{"formula": "trigonal Na2LiGa3S3Se3", "sg": "P31c", "xc": "rSCAN", "remark": "doubtful: it includes the strain energy of another functional's geometry", "energy relative to the P31m order with 67% unlike pairs [meV/atom]": -0.977}